formula & space group & system & theory & remark & result \\
\hline
wurtzite InP & - & hole transport & HSE06+SOC & - & thermoelectric power (TEP) at 900 K with doping of 1e+18 per cubic centimetre 658 μV/K; thermoelectric power (TEP) at 900 K with doping of 1e+19 per cubic centimetre 460 μV/K; thermoelectric power (TEP) at 900 K with doping of 1e+20 per cubic centimetre 270 μV/K; thermoelectric power (TEP) at 900 K with doping of 1e+21 per cubic centimetre 114 μV/K \\
Y3Co4As4 & Immm & - & DFT-HSE06 & - & formation enthalpy -0.75 eV/atom \\
CdSnAsP & I212121 & - & r2SCAN+SOC & The undoped crystal's own electrons and holes change the coefficient by 10 μV/K or more up to 10¹⁸ per cm³ at 600 K and up to 10¹⁹ at 900 K, and the second set's often at heavier doping and lower temperature too. Those values, of which some even have their sign reversed, hang on the gap, and on giving electrons and holes the same relaxation time. r2SCAN usually makes a gap too narrow. HSE06 gives these bands a gap of 0.75 eV & Seebeck coefficient along a at zero doping and T = 300 K -512 μV/K; Seebeck coefficient along a at zero doping and T = 600 K -247 μV/K; Seebeck coefficient along a at zero doping and T = 900 K -156 μV/K; Seebeck coefficient along b at zero doping and T = 300 K -526 μV/K; Seebeck coefficient along b at zero doping and T = 600 K -250 μV/K; Seebeck coefficient along b at zero doping and T = 900 K -155 μV/K \\
Sn2Ge5Si & Pmm2 & - & DFT-PBEsol & - & cell volume per atom 25.3 Å³ per atom \\
SnPtS2Se2 & C2 & - & PET-OMAD-S (machine-learned potential) & - & softest optical mode frequency at q = 0 (negative if unstable) 49.90 cm⁻¹ \\
Y3PtAl3Ge2(10-10) surface & P-62m & Y-terminated, with Ge beneath & DFT-r2SCAN & - & vacuum work function 2.94 eV \\
Y2ScAlO6(010) surface & P21/c & 8.3 Å slab & DFT-r2SCAN & - & conduction band minimum below the vacuum level 2.30 eV \\
Cu2Au3Zn2 & C2/m & - & DFT-r2SCAN & - & DOS at the Fermi level (SOC included) 0.28 per eV per atom \\
InPbO3 & P-31m & - & DFT-PBEsol & - & formation enthalpy -1.13 eV/atom \\
NbVB4 & P6/mmm & - & DFT-r2SCAN & - & average Bader volume of Nb 11.2 Å^3; average Bader volume of V 8.1 Å^3; average Bader volume of B 7.9 Å^3 \\
NaLaCu2F8 & I422 & - & DFT-HSE06 & - & calculated band gap 5.53 eV \\
hexagonal Nd2O3 (0001)/cubic KMgF3 (100) & - & - & r2SCAN+rVV10 & - & ideal work of separation (W_sep) 0.825 J m-2; minimum distance across the interface d_min 2.04 Å; interface dipole Δ 0.303 eV \\
substitutional Mg impurity (Ge or Si site) at the Si0.75Ge0.25-on-Si(001) interface & - & areal density 1.69 × 10¹⁴ cm⁻² & DFT-HSE06 & the alloy is an ordered stand-in & dopant segregation energy (interface minus Si bulk) -0.30 eV; E_seg (relative to bulk Si0.75Ge0.25) 0.05 eV; site energy inside Si0.75Ge0.25 with respect to that inside Si -0.34 eV \\
HfS2(001) surface & P21/m & S-terminated, with Hf beneath & DFT-r2SCAN & - & azimuthally averaged tensile surface stress 2.1 N/m \\
BaSrAg2S2F2 & P4mm & - & DFT-r2SCAN & signs depend on the cell's orientation & second harmonic generation (SHG) coefficient d31 -1.68 pm/V; second harmonic generation (SHG) coefficient d33 -0.17 pm/V \\
CsCaMn2Br8 & P-3 & - & r2SCAN+U+rVV10 & - & magnetisation μ_0M 0.27 T; spin polarization P at the Fermi energy 100 % \\
CaLa2SiN & P4/mmm & - & DFT-r2SCAN & - & imaginary part of the dielectric constant due to interband transitions at 0.5 eV 16; imaginary part of the dielectric constant due to interband transitions at 0.75 eV 11; imaginary part of the dielectric constant due to interband transitions at 1 eV 9.1; imaginary part of the dielectric constant due to interband transitions at 1.25 eV 7.0; imaginary part of the dielectric constant due to interband transitions at 1.5 eV 7.3; imaginary part of the dielectric constant due to interband transitions at 2 eV 11 \\
Mg8RuAu2 & Immm & - & DFT-r2SCAN & - & quadrupole asymmetry parameter for ruthenium 0.95; magnitude of C_Q(Ru) 62.0 MHz; max. NQR freq. (Ru) 16.5 MHz \\
LaBi2O4Te & P4/mmm & - & DFT-r2SCAN & - & magnitude of C_Q(Bi) 213 MHz; max. NQR freq. (Bi) 35.5 MHz; main component V_zz of the EFG tensor at O 7.50 ×10²¹ V/m²; quadrupole asymmetry parameter for oxygen 0.94; magnitude of C_Q(O) 4.64 MHz; max. NQR freq. (O) 1.24 MHz \\
AcScF6 & R-3m & at 8 GPa & r2SCAN0 & - & calculated band gap 10.31 eV \\
chalcopyrite CdSnAs2 & I-42d & vanadium replacing tin & r2SCAN+rVV10 with HSE06 band edges & - & unpaired electron number in the q = 0 state 1 \\
PrB2O4Cl & P-1 & temperature: 300 K & DFT-r2SCAN & - & phonon thermal conductivity 3.7 W/m-K; k_L (no isotope scattering) 3.9 W/m-K; lattice thermal conductivity at a grain size of 100 nm 3.2 W/m-K; lattice heat diffusivity 1.9 mm²/s; C_V per unit volume 2.00 MJ/(m³ K); anharmonic phonon line width in % of frequency (heat-capacity-weighted average) 2.4 \\
RbTlHfF6 & P312 & - & DFT-PBEsol & doubtful & hole effective mass m_h* harmonically averaged over directions 5.729 m_e \\
o-HfO2 & Pca21 & tantalum-lanthanum pair (Ta_Hf–La_Hf) & DFT-r2SCAN & some electrons of La_Hf–Ta_Hf(-4) may be the host's own; La_Hf–Ta_Hf(-4) may not be converged & (-3/-4) charge transition level above the VBM 4.68 eV \\